Calculated properties

Q: What does PET-OMat-S (machine-learned potential) give for palladium nickel silicide (PdNiSi₄) (R-3m, no. 166)?
A: The elastic constant C44 is 27.83 GPa, the Poisson's ratio (Hill average) is 0.388, the longitudinal speed of sound in a polycrystal is 5.815 km/s, the transverse speed of sound in a polycrystal is 2.489 km/s and the elastic Debye temperature is 340.8 K.

Task: estimate the r2SCAN+rVV10 result for beta-Be(OH)₂.
Answer: formation energy -1.9 eV/atom
Experiment gives it a formation enthalpy of -216.5 kcal/mol (beta, 298 K).

Task: estimate the PET-MAD-S 1.6 (machine-learned potential) result for zinc-blende CdTe (F-43m) (-2% biaxial strain in the (001) plane).
Answer: lowest optical phonon at the zone centre (negative if imaginary) 136.1 cm⁻¹

Task: estimate the PBE result for ScFe4Be8 (I4/mmm).
Answer: magnetic moment 0.2 μB/atom

Q: What does HSE06@PBE give for a sheet of SiSSe (parallel-stacked bilayer, Se on top of Se) (remark: doubtful)?
A: The ionization potential is 6.4 eV.

Q: What does PBEsol give for Nowotny–Juza LiMgAs?
A: The shear modulus (Hill average) is 37.36 GPa, the Young's modulus (Hill average) is 89.40 GPa, the elastic constant C11 is 96.71 GPa, the elastic constant C12 is 25.24 GPa, the elastic constant C44 is 38.49 GPa and the highest zone-centre vibration of the computed cell is 406.5 cm⁻¹.

Task: estimate the AM05 result for stumpflite (PtSb).
Answer: density of states within about 0.2 eV of the Fermi level 0.445 states/eV per atom, mean Fermi velocity 8.230 10⁵ m/s, shear modulus (Hill average) 30.13 GPa, Young's modulus (Hill average) 84.13 GPa, elastic constant C11 161.4 GPa and elastic constant C12 120.4 GPa

Q: What does r2SCAN give for the (331) face of lithium scandium ruthenium germanide (LiScRuGe) (F-43m, no. 216)?
A: The surface energy is 1.1 J/m2.

Q: What does PET-OMat-S (machine-learned potential) give for K₂SeBr₆ (Fm-3m, no. 225) (uniaxial ε_[110] = +1%, ε⊥ = 0)?
A: The energy relative to the unstrained cell is 0.149 meV/atom and the uniaxial stress, positive in tension is 0.146 GPa.

Q: What does r2SCAN give for BeHF (P-1, no. 2)?
A: The magnetic moment is 0.0 μB/atom.

Q: What does r2SCAN give for WC-type MoP?
A: The mean linear thermal expansion at 300 K in the full quasi-harmonic approximation by r2SCAN is 5.7 10⁻⁶/K and the share of the other modes' expansion at 300 K that stiffening modes cancel, by r2SCAN is 0.0 %.

Q: What does r2SCAN give for intermetallic DyPd₂Tl (Fm-3m, no. 225)?
A: The density is 12.32 g/cm³, the energy above competing phases is 35 meV/atom and the states at Fermi level is 0.48 per eV per atom.

Task: estimate the GW (G₀W₀@r2SCAN) result for NaMg₅O₅F (P4/mmm, no. 123).
Answer: computed band gap 7.9 eV

Task: estimate the PBEsol result for wurtzite ZnSe.
Answer: lattice constant a 3.979 Å, lattice constant c 6.540 Å, density 5.345 g/cm³ and mean distance to the nearest neighbour 2.441 Å
When it is measured, a = 4.01, c = 6.54 Å (wurtzite) and the density is 5.282 g/cm³ (wurtzite, X-ray density).

Task: estimate the r2SCAN result for calcium yttrium phosphide (Ca₃Y₅P₄) (R-3m, no. 166).
Answer: volume 30 Å³/atom

Task: estimate the rVV10 result for zirconium sulfide (ZrS) (P4/nmm, no. 129).
Answer: density of states within about 0.2 eV of the Fermi level 0.710 states/eV per atom and mean Fermi velocity 4.337 10⁵ m/s